Computed values

| formula | space group | theory | result |
|---|---|---|---|
| HoIn3 | Pm-3m, No. 221 | r2SCAN meta-GGA | ω_p 6.50 eV; square root of the mean-square Fermi velocity 9.02 ×10⁵ m/s; product of resistivity and mean free path 11.4 ×10⁻¹⁶ Ω m² |
| TiFe3Co4 | Pmmm, No. 47 | r2SCAN meta-GGA | ω_p 4.04 eV; square root of the mean-square Fermi velocity 4.61 ×10⁵ m/s; product of resistivity and mean free path 15.4 ×10⁻¹⁶ Ω m²; ω_p,min 3.43 eV; maximum plasma energy ħω_p 4.50 eV; resistivity × MFP along the best axis 13.3 ×10⁻¹⁶ Ω m² |
| La4Zn2In | R-3m, No. 166 | r2SCAN meta-GGA | ω_p 2.08 eV; square root of the mean-square Fermi velocity 2.50 ×10⁵ m/s; product of resistivity and mean free path 31.1 ×10⁻¹⁶ Ω m²; ω_p,min 1.85 eV; maximum plasma energy ħω_p 2.19 eV; resistivity × MFP along the best axis 28.1 ×10⁻¹⁶ Ω m² |
| Mg3Sc4S8 | C2/m, No. 12 | r2SCAN meta-GGA | ω_p 3.27 eV; square root of the mean-square Fermi velocity 5.28 ×10⁵ m/s; product of resistivity and mean free path 24.6 ×10⁻¹⁶ Ω m²; ω_p,min 2.99 eV; maximum plasma energy ħω_p 3.50 eV; resistivity × MFP along the best axis 21.8 ×10⁻¹⁶ Ω m² |
| CaAu2Si | Cmcm, No. 63 | r2SCAN meta-GGA | ω_p 3.86 eV; square root of the mean-square Fermi velocity 6.41 ×10⁵ m/s; product of resistivity and mean free path 22.4 ×10⁻¹⁶ Ω m²; ω_p,min 3.69 eV; maximum plasma energy ħω_p 4.14 eV; resistivity × MFP along the best axis 18.0 ×10⁻¹⁶ Ω m² |
| AuSnSe2 | R-3m, No. 166 | r2SCAN meta-GGA | ω_p 5.58 eV; square root of the mean-square Fermi velocity 11.5 ×10⁵ m/s; product of resistivity and mean free path 18.6 ×10⁻¹⁶ Ω m²; ω_p,min 5.31 eV; maximum plasma energy ħω_p 5.71 eV; resistivity × MFP along the best axis 17.8 ×10⁻¹⁶ Ω m² |
| Sc2GaAs | Cmcm | r2SCAN meta-GGA | ω_p 2.83 eV; square root of the mean-square Fermi velocity 3.74 ×10⁵ m/s; product of resistivity and mean free path 25.6 ×10⁻¹⁶ Ω m²; ω_p,min 1.50 eV; maximum plasma energy ħω_p 3.45 eV; resistivity × MFP along the best axis 17.9 ×10⁻¹⁶ Ω m² |
| ScCu4Ga | F-43m, No. 216 | r2SCAN meta-GGA | ω_p 1.14 eV; square root of the mean-square Fermi velocity 3.39 ×10⁵ m/s; product of resistivity and mean free path 159 ×10⁻¹⁶ Ω m² |
| Ca3MnNi8 | R3m, No. 160 | r2SCAN meta-GGA | ω_p 2.68 eV; square root of the mean-square Fermi velocity 2.44 ×10⁵ m/s; product of resistivity and mean free path 19.7 ×10⁻¹⁶ Ω m²; ω_p,min 2.23 eV; maximum plasma energy ħω_p 2.88 eV; resistivity × MFP along the best axis 17.7 ×10⁻¹⁶ Ω m² |
| Ag5In6 | C2/m | r2SCAN meta-GGA | ω_p 6.39 eV; square root of the mean-square Fermi velocity 9.99 ×10⁵ m/s; product of resistivity and mean free path 12.8 ×10⁻¹⁶ Ω m²; ω_p,min 5.94 eV; maximum plasma energy ħω_p 6.76 eV; resistivity × MFP along the best axis 11.9 ×10⁻¹⁶ Ω m² |
| YPdB4 | I4/mmm, No. 139 | r2SCAN meta-GGA | ω_p 2.70 eV; square root of the mean-square Fermi velocity 3.79 ×10⁵ m/s; product of resistivity and mean free path 27.5 ×10⁻¹⁶ Ω m²; ω_p,min 2.69 eV; maximum plasma energy ħω_p 2.70 eV; resistivity × MFP along the best axis 27.2 ×10⁻¹⁶ Ω m² |
| Pb2MgReO6 | Fm-3m, No. 225 | r2SCAN meta-GGA | ω_p 2.33 eV; square root of the mean-square Fermi velocity 2.79 ×10⁵ m/s; product of resistivity and mean free path 27.1 ×10⁻¹⁶ Ω m²; spin polarization of the current 100 % |
| FePdIrO6 | P-31c | r2SCAN+U | ω_p 1.59 eV; square root of the mean-square Fermi velocity 2.03 ×10⁵ m/s; product of resistivity and mean free path 42.9 ×10⁻¹⁶ Ω m²; ω_p,min 1.34 eV; maximum plasma energy ħω_p 1.99 eV; resistivity × MFP along the best axis 28.4 ×10⁻¹⁶ Ω m² |
| Sc5PtAu2 | Pbam, No. 55 | r2SCAN meta-GGA | ω_p 2.17 eV; square root of the mean-square Fermi velocity 2.19 ×10⁵ m/s; product of resistivity and mean free path 24.9 ×10⁻¹⁶ Ω m²; ω_p,min 1.33 eV; maximum plasma energy ħω_p 2.73 eV; resistivity × MFP along the best axis 17.5 ×10⁻¹⁶ Ω m² |
| Er2Ru3Ge5 | Ibam, No. 72 | r2SCAN meta-GGA | ω_p 1.48 eV; square root of the mean-square Fermi velocity 3.43 ×10⁵ m/s; product of resistivity and mean free path 83.0 ×10⁻¹⁶ Ω m²; ω_p,min 0.78 eV; maximum plasma energy ħω_p 1.97 eV; resistivity × MFP along the best axis 50.8 ×10⁻¹⁶ Ω m² |
| Li2AgSn | F-43m, No. 216 | r2SCAN meta-GGA | ω_p 6.66 eV; square root of the mean-square Fermi velocity 10.7 ×10⁵ m/s; product of resistivity and mean free path 12.1 ×10⁻¹⁶ Ω m² |
| Y2FePtC | P4/mmm, No. 123 | r2SCAN meta-GGA | ω_p 3.56 eV; square root of the mean-square Fermi velocity 4.19 ×10⁵ m/s; product of resistivity and mean free path 18.0 ×10⁻¹⁶ Ω m²; ω_p,min 2.90 eV; maximum plasma energy ħω_p 4.60 eV; resistivity × MFP along the best axis 13.1 ×10⁻¹⁶ Ω m² |
| SrAs2 | Pnma, No. 62 | r2SCAN+rVV10 | ω_p 1.16 eV; square root of the mean-square Fermi velocity 3.47 ×10⁵ m/s; product of resistivity and mean free path 140 ×10⁻¹⁶ Ω m²; ω_p,min 0.51 eV; maximum plasma energy ħω_p 1.73 eV; resistivity × MFP along the best axis 69.5 ×10⁻¹⁶ Ω m² |
| PdBiAs2 | C2/m, No. 12 | r2SCAN meta-GGA | ω_p 5.97 eV; square root of the mean-square Fermi velocity 9.76 ×10⁵ m/s; product of resistivity and mean free path 14.2 ×10⁻¹⁶ Ω m²; ω_p,min 4.78 eV; maximum plasma energy ħω_p 6.55 eV; resistivity × MFP along the best axis 12.0 ×10⁻¹⁶ Ω m² |
| Au3GaSb | P2_1/m, No. 11 | r2SCAN meta-GGA | ω_p 5.26 eV; square root of the mean-square Fermi velocity 8.89 ×10⁵ m/s; product of resistivity and mean free path 16.6 ×10⁻¹⁶ Ω m²; ω_p,min 3.41 eV; maximum plasma energy ħω_p 6.34 eV; resistivity × MFP along the best axis 12.4 ×10⁻¹⁶ Ω m² |
| Pd2Cu2Ag2Au | C2/m, No. 12 | r2SCAN meta-GGA | ω_p 5.87 eV; square root of the mean-square Fermi velocity 8.35 ×10⁵ m/s; product of resistivity and mean free path 12.6 ×10⁻¹⁶ Ω m²; ω_p,min 5.43 eV; maximum plasma energy ħω_p 6.29 eV; resistivity × MFP along the best axis 10.9 ×10⁻¹⁶ Ω m² |
| Sc3OsC3 | Cmcm, No. 63 | r2SCAN meta-GGA | ω_p 2.69 eV; square root of the mean-square Fermi velocity 2.66 ×10⁵ m/s; product of resistivity and mean free path 19.2 ×10⁻¹⁶ Ω m²; ω_p,min 2.01 eV; maximum plasma energy ħω_p 3.37 eV; resistivity × MFP along the best axis 12.3 ×10⁻¹⁶ Ω m² |
| Sc3RhGa2AlGe2 | Amm2, No. 38 | r2SCAN meta-GGA | ω_p 2.73 eV; square root of the mean-square Fermi velocity 4.19 ×10⁵ m/s; product of resistivity and mean free path 28.9 ×10⁻¹⁶ Ω m²; ω_p,min 2.66 eV; maximum plasma energy ħω_p 2.88 eV; resistivity × MFP along the best axis 22.8 ×10⁻¹⁶ Ω m² |
| ScPdCu | Cmcm, No. 63 | r2SCAN meta-GGA | ω_p 4.56 eV; square root of the mean-square Fermi velocity 4.52 ×10⁵ m/s; product of resistivity and mean free path 12.2 ×10⁻¹⁶ Ω m²; ω_p,min 4.07 eV; maximum plasma energy ħω_p 5.15 eV; resistivity × MFP along the best axis 11.0 ×10⁻¹⁶ Ω m² |